C4H8Cl2CoO2 (C2/c), at 300 K; r2SCAN+rVV10; cubic anharmonic force as a percentage of the harmonic force at classical thermal displacements: 12
Sr3WO6 (tristrontium tungstate) (R-3, rhombohedral), 300 K; r2SCAN; cubic anharmonic force as a percentage of the harmonic force at classical thermal displacements: 16; percentage contribution of four-phonon processes to the scattering of heat-carrying phonons: 4; Wigner coherence term as a percentage of total κL: 6